First-principles data

PaRh2In (Fm-3m); PET-MAD, quasi-harmonic to first order, on a structure that the potential relaxed and DFT didn't; axial thermal expansivity (1/c)(dc/dT) at 300 K from an ML potential: 12.0 ppm/°C
orthorhombic Al2MgLa (Cmcm); a learned potential, quasi-harmonic to first order, on a structure that the potential relaxed and DFT didn't; axial thermal expansivity (1/c)(dc/dT) at 300 K from an ML potential: 11.1 ppm/°C
orthorhombic TaAlPt2O8 (Immm); a learned potential, quasi-harmonic to first order, on a structure that the potential relaxed and DFT didn't; axial thermal expansivity (1/c)(dc/dT) at 300 K from an ML potential: 3.9 ppm/°C
hexagonal Sc2CSb (P6_3/mmc); a learned potential, quasi-harmonic to first order, on a structure that the potential relaxed and DFT didn't; axial thermal expansivity (1/c)(dc/dT) at 300 K from an ML potential: 10.9 ppm/°C